Simulation summary

[linear response in r2SCAN] delta-InNi: total EPC strength = 0.36
[linear response in r2SCAN] Ti4C3N [R-3m, rhombohedral]: total EPC strength = 0.25
[linear response in r2SCAN] LiInGa2 [P4/mmm], spin-orbit: if heavy: total EPC strength = 0.89
[linear response in r2SCAN] ZrSc4N4 [I4/m, tetragonal]: total EPC strength = 0.28